First-principles data

## Mo3TaSe2S6 [#25]
r2SCAN+rVV10 results
volume of the conventional unit cell: 228.0 Å³
number of formula units Z: 1

## α-quartz SiO2 [P3221]
PBE+D3 results
unit cell volume: 110.6 Å³
number of atoms in the cell: 9

## BiAg3K3P [#160]
vdW-DF3-opt2 results
conventional cell volume (hexagonal axes): 687.3 Å³
number of atoms in the cell: 24
volume per atom: 28.64 Å³

## Co2Se3S [#148]
r2SCAN meta-GGA results
unit cell volume (hexagonal axes): 587.9 Å³
number of formula units Z: 6
volume per atom: 16.33 Å³

## LiAlSi2N4 [I-4]
DFT (PBE) results
cell volume V (Z = 2): 157.1 Å³
volume per atom: 9.816 Å³

## Cu3PdAg4 [#12]
DFT (PBEsol) results
cell volume: 232.3 Å³
number of atoms in the cell: 16
volume per atom: 14.52 Å³

## MgPd6BBi [P4/nmm]
r2SCAN meta-GGA results
cell volume V: 279.0 Å³
number of atoms in the cell: 18
volume per atom: 15.50 Å³

## Fe2BSb [P21]
MACE-MPA-0 (machine-learned potential) results
cell volume V (Z = 2): 111.2 Å³

## Ge2Bi2Te5 [#8]
DFT (PBEsol) results
unit cell volume (18 atoms): 561.0 Å³

## Cs2AgAsBr6 [Fm-3m]
optB88-vdW results
unit cell volume: 1349 Å³
number of formula units Z: 4

## Ga4PtSc5 [#123]
r2SCAN meta-GGA results
unit cell volume: 184.5 Å³
number of atoms in the cell: 10

## ilmenite-type sodium manganese trichloride
r2SCAN+U results
unit cell volume (hexagonal axes): 702.3 Å³
number of formula units Z: 6
volume per atom: 23.41 Å³

## InCaI3 [#63]
r2SCAN+rVV10 results
unit-cell volume: 775.0 Å³
number of formula units Z: 4

## Al3PBi2 [#123]
HSE06 hybrid DFT results
volume of the unit cell: 129.0 Å³
number of atoms in the cell: 6

## moissanite-6H (silicon carbide)
PET-MAD-S 1.6 (machine-learned potential) results
conventional cell volume: 124.2 Å³
number of atoms in the cell: 12
volume per atom: 10.35 Å³

## GaScYN3 [#44]
optB88-vdW results
cell volume (Z = 2): 146.4 Å³

## Hg6Zr6C5 [#164]
r2SCAN meta-GGA results
conventional cell volume: 296.5 Å³
number of atoms in the cell: 17

## GaAlIn2O6 [#8]
SevenNet-l3i5 (machine-learned potential) results
volume of the conventional unit cell (20 atoms): 250.6 Å³
volume per atom: 12.53 Å³

## (C4H8O2)(Br2)2 [#2]
r2SCAN+D4 results
unit cell volume: 310.9 Å³
number of formula units Z: 1
volume per atom: 17.27 Å³

## PdPtSi2 [#26]
DFT (PBE) results
volume of the conventional unit cell: 121.8 Å³
number of atoms in the cell: 8
volume per atom: 15.22 Å³

## Ga2Sc [#63]
r2SCAN meta-GGA results
unit cell volume (Z = 4): 220.0 Å³
volume per atom: 18.33 Å³

## HfSc2Lu2N4 [#8]
DFT (PBEsol) results
volume of the unit cell (18 atoms): 240.9 Å³
volume per atom: 13.38 Å³

## In3AlGa2P3As3 [P31m]
r2SCAN meta-GGA results
conventional cell volume: 290.8 Å³
number of atoms in the cell: 12
volume per atom: 24.24 Å³

## Zn3CuSr2 [#44]
r2SCAN meta-GGA results
unit-cell volume: 293.9 Å³
number of formula units Z: 2

## Ti3Zr2N5 [#12]
MACE-MPA-0 (machine-learned potential) results
unit cell volume: 214.9 Å³
number of formula units Z: 2

## lithium cuprate [#71]
r2SCAN+U results
unit cell volume: 97.10 Å³
number of atoms in the cell: 10
volume per atom: 9.710 Å³

## CrVNb2 [#123]
r2SCAN meta-GGA results
cell volume V (Z = 1): 60.79 Å³

## Sn2CGe [#186]
DFT (PBEsol) results
cell volume V (8 atoms): 174.3 Å³
volume per atom: 21.79 Å³

## NiK5Si2O8 [#9]
r2SCAN+U results
unit cell volume: 1100 Å³
number of atoms in the cell: 64

## Cd2SeTe [#156]
MACE-MPA-0 (machine-learned potential) results
unit cell volume (4 atoms): 134.0 Å³

## monoclinic strontium carbide
optB88-vdW results
conventional cell volume: 230.6 Å³
number of formula units Z: 4
volume per atom: 19.22 Å³

## NaYBr4 [P2/c]
r2SCAN meta-GGA results
cell volume: 390.6 Å³
number of atoms in the cell: 12